First-principles data

crystal, symmetry, system, theory, remark, result
La₂InGaSe₅, Cmc2₁, -, r2SCAN + SOC, -, valence-band spin splitting 0.00 meV; SOC-induced conduction-band spin splitting 0.00 meV; spin-splitting coefficient α for conduction electrons 0.26 eV Å
Al2PAs, Pmn21, -, evGW0@r2SCAN, -, calculated lowest direct bandgap 2.516 eV
LuBiH₂O₂S₂, Pm, -, LAK, doubtful, hole effective mass mh* harmonically averaged over directions 0.457 m₀
C₁₈H₂₀CuN₆O₈, P1̄, -, r2SCAN+rVV10 shifted to the HSE06 gap, -, index of refraction at 589 nm along a principal axis tilted 12° from b 1.49; principal refractive index at 589 nm (20° from a) 1.79; 589 nm refractive index for polarization 25° off the c-axis 1.92
Ba₄MgRe₂O₁₂, R3m, -, DFT-r2SCAN, -, electric field gradient Vzz at Mg 0.12 ×10²¹ V/m²; asymmetry parameter of the electric field gradient at Mg 0.00; magnitude of the Mg quadrupole coupling constant 0.575 MHz; highest Mg NQR frequency 0.173 MHz
ZnHgSeTe, P3m1, -, PET-OMAD-S (machine-learned potential), -, E_form -0.31 eV per atom
amorphous La₁₈.₁₈O₆₃.₆₄Si₁₈.₁₈, -, "missing La atom, mean over sites", DFT-HSE06, this method failed its lab check; a learned potential made the glass, effective Hubbard U in charge state -2 -0.87 eV
ordered Ba₀.₅Sr₀.₅As₂, Pm, -, r2SCAN+rVV10, -, per-atom electron population of the occupied Ba(5p) states 6.0; DOS-weighted average of E − EF over occupied Ba 5p states -13.69 eV; per-atom electron population of the occupied As(4s) states 1.8; DOS-weighted average of E − EF over occupied As 4s states -10.84 eV; per-atom electron population of the occupied As(4p) states 3.8; DOS-weighted average of E − EF over occupied As 4p states -3.01 eV
LiCd2InSe4, Cm, -, r2SCAN+rVV10 shifted to the HSE06 gap, -, calculated absorption onset relative to the band gap 0.09 eV; absorption threshold for vertical transitions at α = 10 μm⁻¹ 3.31 eV; optical absorption coefficient for vertical transitions at a wavelength of 589 nm 3.5 per μm; photovoltaic efficiency limit of a 0.5 μm film from direct optical transitions 25.6 %
Y₂AlGe₂, Immm, -, DFT-r2SCAN, -, mean atoms-in-molecules (AIM) basin volume for Y 16.7 Å³; mean atoms-in-molecules (AIM) basin volume for Al 17.4 Å³; mean atoms-in-molecules (AIM) basin volume for Ge 28.0 Å³
Rb₆InP₃S₁₄, C2/c, "Br at the S position, site 8f at 0.07 0.05 0.35, in the growth that favours it most", r2SCAN+rVV10 with HSE06 band edges, -, midgap formation energy 1.56 eV
MgLa₂TiO₆, C2/m, -1.2% uniaxial strain along [001], DFT-r2SCAN, -, frequency of the lowest Γ-point optical mode (negative values denote imaginary frequencies) 82.88 cm-1; mean electronic dielectric constant ε∞ 4.846; long-wavelength refractive index n∞ averaged over polarisation directions 2.201